Calculations on FrCs₂Ag₃Sb₂ (francium cesium silver antimonide) (space group R3̄m) with BEEF-vdW yield a unit cell volume (hexagonal axes) of 983.0 Å³, a number of atoms in the cell of 24 and a volume per atom of 40.96 Å³.
Calculations on thenardite (Na2SO4) (space group Fddd) with MACE-MPA-0+D3(BJ) (machine-learned potential) yield a cell volume (56 atoms) of 711.8 Å³.
Calculations on Sc₅Ag₄Zn intermetallic (space group P4/mmm) with MACE-MPA-0 (machine-learned potential) yield a cell volume V of 201.1 Å³ and a number of atoms in the cell of 10.
Calculations on Cu6GeMoS8 (space group F-43m) with r²SCAN yield a volume of the unit cell (64 atoms) of 1158 Å³.
With LDA, we obtain for wurtzite InSb (space group P63mc) a cell volume (4 atoms) of 135.9 Å³.
With r²SCAN, we obtain for AuScO2 (space group R-3m) a unit-cell volume (hexagonal axes, Z = 3) of 165.6 Å³.
With rVV10, we obtain for GeH₃BCl₅NSi (space group P2₁/m) a volume of the unit cell of 467.3 Å³ and a number of atoms in the cell of 24.
With revPBE, we obtain for Fe₄O₅ (iron oxide) (space group Cmcm) a unit cell volume (Z = 4) of 365.8 Å³.
With PET-OMAD-S (machine-learned potential), we obtain for hexagonal close-packed Sr a unit cell volume of 104.2 Å³ and a number of atoms in the cell of 2.
Calculations on AsTe (space group Fm3̄m) with LDA yield a unit-cell volume (8 atoms) of 203.1 Å³.
With PBE+D3(BJ), we obtain for γ-In₂S₃ a unit cell volume (Z = 1) of 112.4 Å³.
With PET-OMat-S (machine-learned potential), we obtain for Cr2RhAu5 (space group I4/mmm) a volume of the unit cell of 266.7 Å³, a number of formula units Z of 2 and a volume per atom of 16.67 Å³.
With r²SCAN, we obtain for β-Mg₃As₂ (space group P3̄m1) a cell volume (5 atoms) of 106.1 Å³.
Calculations on KNaAg₂Cl₄ (potassium sodium silver chloride) (space group Pmmm) with r²SCAN yield a unit-cell volume of 187.4 Å³ and a number of atoms in the cell of 8.
With r²SCAN, we obtain for Cu2CdSnSe3S (space group Cm) a unit cell volume (Z = 2) of 378.2 Å³.
With r²SCAN, we obtain for Sr2SnO4 (space group P42/ncm) a volume of the conventional unit cell (28 atoms) of 416.6 Å³.
With LDA, we obtain for MgCdS₂ (magnesium cadmium sulfide) (space group P3m1) a conventional cell volume of 92.09 Å³ and a number of formula units Z of 1.
Calculations on KLi₆BiO₆ (potassium lithium bismuth oxide) (space group R3̄m) with MACE-MPA-0 (machine-learned potential) yield a conventional cell volume (hexagonal axes, 42 atoms) of 474.9 Å³ and a volume per atom of 11.31 Å³.
Calculations on Ga2PSb (space group P4/mmm) with r²SCAN yield a unit-cell volume of 81.86 Å³, a number of atoms in the cell of 4 and a volume per atom of 20.46 Å³.
With r²SCAN, we obtain for Pd₇Ge (palladium germanide) (space group Fm3̄m) a unit cell volume of 476.4 Å³ and a number of formula units Z of 4.
With r²SCAN, we obtain for TaRu₂Ti intermetallic (space group Fm3̄m) a volume of the unit cell of 241.1 Å³, a number of atoms in the cell of 16 and a volume per atom of 15.07 Å³.
Calculations on MgZn₂As₂ (magnesium zinc arsenide) (space group P3̄m1) with B3LYP yield a cell volume of 100.5 Å³ and a number of formula units Z of 1.
With r²SCAN, we obtain for CsAuTl intermetallic (space group P2₁/c) a cell volume of 451.6 Å³ and a number of formula units Z of 4.
With r²SCAN, we obtain for CoPd₅Cu₂ intermetallic (space group I4/mmm) a unit cell volume (Z = 2) of 221.1 Å³.